Compound & Space group & System & Theory & Remark & Result \\
\hline
ScMgNiIr & F-43m & - & r2SCAN & - & shear modulus G 58.0 GPa; modulus of elasticity in tension 152 GPa; Poisson's ratio ν 0.31; density ρ 8.72 g/cm3; bulk modulus 133 GPa; universal anisotropic index 0.82 \\
Ba2Zn5In3 & No. 115 & - & r2SCAN & - & Bader volume averaged over Ba sites 27.8 Å3; Bader volume averaged over Zn sites 21.3 Å3; Bader volume averaged over In sites 28.6 Å3 \\
Cu2HgGeSeS3 & No. 8 & T/K = 300 & r2SCAN & - & lattice thermal conductivity (k_L) 1.5 W/(m·K); lattice thermal conductivity without isotope scattering 1.5 W/(m·K); lattice thermal conductivity of a polycrystal with 100 nm grains 0.97 W/(m·K); phonon thermal diffusivity 0.83 mm²/s; volumetric specific heat at constant volume 1.85 MJ/(m³ K); heat-capacity-weighted mean anharmonic linewidth relative to frequency (%) 3.7 \\
CaMg2Al & No. 63 & - & r2SCAN & - & L* 88; CIELAB a* -2; b* 1; C*_ab 2 \\
GaHfF5 & No. 15 & - & r2SCAN shifted to the HSE06 gap & - & index of refraction along b at a wavelength of 589 nm 1.62; refractive index n in the crystallographic c direction at λ = 589 nm 1.62; RI (589 nm, ⊥ bc plane) 1.65 \\
scandium(III) carbonate (Sc2(CO3)3) & No. 199 & electron transport & HSE06 with spin–orbit coupling & The electrons are so heavy that they may hop rather than move in bands, which the calculation assumes & Seebeck coefficient at 600 K and a carrier concentration of 1e+18 cm⁻³ -841 uV/K; Seebeck coefficient at 600 K and a carrier concentration of 1e+19 cm⁻³ -642 uV/K; Seebeck coefficient at 600 K and a carrier concentration of 1e+20 cm⁻³ -444 uV/K; Seebeck coefficient at 600 K and a carrier concentration of 1e+21 cm⁻³ -245 uV/K \\
LiPdCd & P3m1 & - & r2SCAN & - & reflectivity (450 nm) 53 %; reflectivity (550 nm) 60 %; reflectivity (633 nm) 60 %; reflectivity (650 nm) 61 % \\
Rh3CuIn4 & No. 139 & - & r2SCAN & - & Rh 4d electron count per atom (filled states) 8.5; occupied Rh 4d band centre relative to E_F -2.44 eV; Cu 3d electron count per atom (filled states) 9.8; occupied Cu 3d band centre relative to E_F -3.44 eV; In 5s electron count per atom (filled states) 1.0; occupied In 5s band centre relative to E_F -6.89 eV \\
Ti4ZnGe7 & No. 119 & - & PET-OMat-S (machine-learned potential) & - & G_VRH 64.28 GPa; E_VRH 159.9 GPa; elastic stiffness c11 179.4 GPa; elastic stiffness c12 93.83 GPa; elastic stiffness c13 61.50 GPa; elastic stiffness c33 153.5 GPa \\
YAu2Ga & No. 194 & - & r2SCAN & - & cell volume per atom 20.2 Å3/atom \\
non-crystalline Ag10Ge17Se45S28 (at.%) & - & - & r2SCAN+rVV10 & a learned potential made the glass & density ρ 4.21 g/cm3 \\
lithium hexafluoroniobate (LiNbF6) & No. 148 & - & G0W0 from r2SCAN & - & quasi-particle gap from single-shot GW 9.77 eV \\
Cd2ZnS3 & Imm2 & N on S's site, site 2b at 0 0.5 0.72, in the growth that favours it most & r2SCAN with HSE06 band edges & - & E_form (E_F at midgap) 2.72 eV \\
ordered Ga0.875Al0.125P & No. 216 & Mg_Al center, growth conditions most conducive to defect formation & r2SCAN with HSE06 band edges & - & formation energy at the VBM for charge state 0 1.54 eV; formation energy at the VBM for charge state -1 1.61 eV \\
Sr2CaNi9 & No. 166 & - & r2SCAN & - & DOS at E_F 0.70 per eV per atom \\
hexagonal Li2O2 & P63/mmc & Cl on O's site & r2SCAN with HSE06 band edges & - & ZPL energy for hole capture by the -1 charge state 2.25 eV; E_rel (h⁺ capture at q = -1) 1.18 eV; classical nonradiative hole-trapping barrier (defect charge -1 before capture) 0.24 eV; PL band maximum ħω_max for radiative capture of a VBM hole in charge state -1 1.06 eV \\
Rb3BAs2 & No. 15 & - & PET-MAD-S 1.6 (machine-learned potential) & without LO-TO splitting & maximum zone-center phonon frequency (no LO-TO splitting) 999 cm-1 \\
LiAcPuO6 & P312 & - & r2SCAN shifted to the HSE06 gap & - & long-wavelength refractive index 2.22; high-frequency dielectric constant 4.92; refractive index at 589 nm 2.44; long-wavelength birefringence 0.038; Δn at 589 nm 0.126; absorption threshold for vertical transitions at α = 1 μm⁻¹ 2.19 eV \\
Cs3SbO4 & No. 62 & - & r2SCAN+rVV10 & - & E above hull 0.0 meV/atom; cohesive energy of the solid 3.84 eV atom⁻¹; density ρ 4.89 g/cm3; SOC-corrected formation energy -1.766 eV atom⁻¹ \\
TlIO4 & I41/a & neutral O vacancy, 24-atom cell & r2SCAN & - & mean radial displacement of the defect's first coordination shell (positive outward) -0.076 Å; largest host-atom relaxation distance 0.262 Å \\
SrIrAl4 & Pmma & - & r2SCAN & - & C44 66.6 GPa; C55 33.3 GPa; C66 78.4 GPa \\
Cu3Cr8SnS16 & No. 160 & T/K = 600 & r2SCAN & - & heat-carrier mean free path (median) 57 nm; median group velocity of heat-carrying phonons 3.0 km/s; median phonon lifetime (heat-carrying modes) 16 ps \\
HfSSe & No. 156 & - & HSE06+D3(BJ) & - & calculated E_g^dir 1.364 eV \\
AgPb2MnCl8 & No. 10 & - & r2SCAN+U+rVV10 & - & calculated VBM–CBM gap 0.00 eV \\
Tl3SbS3 & R3m & As on S's site & r2SCAN+rVV10 with HSE06 band edges & further charges may be stable & (+/2+) charge transition level above the VBM 0.29 eV; (+/2+) charge transition level below the CBM 1.64 eV; (−/+) charge transition level above the VBM 0.78 eV; (−/+) charge transition level below the CBM 1.15 eV \\
SrAuNiZn & No. 160 & - & MS2 & - & density of electronic states g(E) within roughly 0.2 eV on either side of the Fermi level 0.577 states/eV per atom; mean carrier speed at the Fermi energy 4.808 10⁵ m/s \\
V(110)/LaAlO3(10−14) & - & - & r2SCAN+rVV10 with HSE06 band edges & - & n-type Schottky barrier height 1.21 eV \\
perovskite neodymium manganite & - & - & HSE06 & - & high-frequency dielectric constant 5.20; refractive index n 2.28; birefringence Δn 0.093; normal-incidence reflectivity from ε_∞ 0.152; electronic polarizability volume 8.41 Å³ per formula unit \\
C6H6N4S2 & No. 14 & - & r2SCAN+rVV10 & - & E above hull 170 meV/atom; cohesive energy of the solid 4.78 eV atom⁻¹; density ρ 1.76 g/cm3 \\
Sc7NCl12 & No. 148 & - & r2SCAN & - & bulk modulus K 34 GPa \\
Co4IrS8 & No. 12 & - & r2SCAN & - & logarithmic derivative of the magnetic moment with respect to volume 0.49; bulk modulus 96.5 GPa \\
LiMnI4 & P2/m & - & r2SCAN+U+rVV10 & - & J_s 0.24 T; degree of spin polarisation at the Fermi energy 93 % \\